Simulation summary

crystal, space group, theory, result
tetragonal Si2BAs, "I-42d, #122", r²SCAN, electron effective mass 0.31 electron masses
orthorhombic FrLaZnTe3, "Cmcm, #63", r2SCAN+rVV10, formation energy -1.33 eV per atom
hexagonal Y3Ir2PdIn3, "P-62m, #189", r²SCAN, reflectance (450 nm) 50 %; reflectance (550 nm) 50 %; reflectance (633 nm) 46 %; reflectance (650 nm) 46 %
monoclinic Cs2NpO2Cl4, "C2/m, #12", r2SCAN+U, "sizes of spin moments (with spin-orbit coupling, Np) 0.75 μB; net spin moment (with spin-orbit coupling) 0.92 μB per formula unit"